DFT results

hexagonal HfZr$_5$O$_6$ (P$\bar{6}$2m, No. 189) by DFT-PBEsol → unit cell volume (Z = 1) 150.6 Å³
tetragonal Pb$_3$Cd$_3$S$_2$Se$_4$ (P4mm, No. 99) by DFT-PBE → unit cell volume 314.1 Å³, number of formula units Z 1
tetragonal Hf$_2$TaOs$_4$In (P4/mmm, No. 123) by DFT (LDA) → unit cell volume (8 atoms) 128.4 Å³
cubic Y$_3$ScO (Pm$\bar{3}$m, No. 221) by PET-OMAD-S (machine-learned potential) → unit cell volume (5 atoms) 111.2 Å³
Sr2CdO2Cl2 (C2/m) by DFT-r2SCAN → unit cell volume (Z = 2) 303.8 Å³
InGaAlP3 (Imm2) by PET-MAD-S 1.6 (machine-learned potential) → unit cell volume (12 atoms) 264.7 Å³
rhombohedral SrPdNiZn (R3m, No. 160) by BEEF-vdW → unit cell volume (hexagonal axes) 262.4 Å³, number of atoms in the cell 12
orthorhombic MgHf$_2$O$_5$ (Cmcm, No. 63) by DFT-PBE → unit cell volume 434.6 Å³, number of formula units Z 4
Ti2InC (P63/mmc) by SevenNet-l3i5 (machine-learned potential) → unit cell volume 121.9 Å³, number of atoms in the cell 8
cubic Co$_7$In (Fm$\bar{3}$m, No. 225) by DFT-PBEsol → unit cell volume 368.2 Å³, number of formula units Z 4
monoclinic Sn$_2$CSi$_5$ (Cm, No. 8) by SevenNet-0 (machine-learned potential) → unit cell volume (Z = 2) 323.6 Å³
La4Co3MnO12 (P-1) by r²SCAN+U → unit cell volume 234.4 Å³, number of atoms in the cell 20
triclinic Ba$_7$SrCaSi$_{12}$O$_{15}$(CN$_2$)$_6$N$_8$ (P1, No. 1) by PBE0 → unit cell volume (62 atoms) 936.8 Å³
orthorhombic CsNa$_2$As (Pmmn, No. 59) by r²SCAN+rVV10 → unit cell volume (8 atoms) 264.8 Å³
orthorhombic KNa$_2$P (Pmmn, No. 59) by DFT-r2SCAN → unit cell volume 222.4 Å³, number of formula units Z 2
CuHg2AlS4 (I-4) by DFT-r2SCAN → unit cell volume 348.3 Å³, number of atoms in the cell 16
rhombohedral InAl$_3$As$_4$ (R3m, No. 160) by r²SCAN+rVV10 → unit cell volume (hexagonal axes) 575.8 Å³, number of formula units Z 3
orthorhombic IrCoNiSi$_6$ (Imm2, No. 44) by CHGNet 0.3.0 (machine-learned potential) → unit cell volume 246.8 Å³, number of formula units Z 2, volume per atom 13.71 Å³
beta-cristobalite silicon(IV) oxide (I$\bar{4}$2d, No. 122) by DFT-r2SCAN → unit cell volume (12 atoms) 180.4 Å³
tetragonal SrY$_2$O$_2$ (I4/mmm, No. 139) by r²SCAN+rVV10 → unit cell volume 275.8 Å³, number of atoms in the cell 10
cubic indium monobromide (Pm$\bar{3}$m, No. 221) by r²SCAN+rVV10 → unit cell volume (Z = 1) 60.42 Å³, volume per atom 30.21 Å³
Al2S3 (I41/amd) by DFT-HSE06 → unit cell volume (Z = 16) 1483 Å³
orthorhombic TaRe (Cmmm, No. 65) by PET-OMat-S (machine-learned potential) → unit cell volume (Z = 2) 65.78 Å³
monoclinic In$_4$Ga$_2$Al$_2$Sb$_3$As$_5$ (Cm, No. 8) by vdW-DF-C09 → unit cell volume (32 atoms) 906.3 Å³
cubic W$_5$Mo$_3$ (Im$\bar{3}$m, No. 229) by DFT-r2SCAN → unit cell volume 252.8 Å³, number of atoms in the cell 16
orthorhombic titanium nickelide (Pnma, No. 62) by optB88-vdW → unit cell volume 108.7 Å³, number of formula units Z 4
Co5Si3 (Pbam) by DFT-r2SCAN → unit cell volume 166.1 Å³, number of formula units Z 2, volume per atom 10.38 Å³
monoclinic TiMo$_3$W$_2$PtIr (Pm, No. 6) by DFT-HSE06 → unit cell volume 122.5 Å³, number of formula units Z 1
rhombohedral SnGe (R$\bar{3}$m, No. 166) by DFT-PBEsol → unit cell volume (hexagonal axes) 345.8 Å³, number of formula units Z 6
orthorhombic W$_2$IrPt (Pmmm, No. 47) by DFT-r2SCAN → unit cell volume (Z = 1) 60.29 Å³, volume per atom 15.07 Å³
orthorhombic ScB$_7$N$_8$ (Cmm2, No. 35) by rev-vdW-DF2 → unit cell volume (Z = 2) 287.6 Å³, volume per atom 8.986 Å³
monoclinic ZrTaSn$_2$S$_8$ (C2/m, No. 12) by DFT-r2SCAN → unit cell volume 569.1 Å³, number of atoms in the cell 24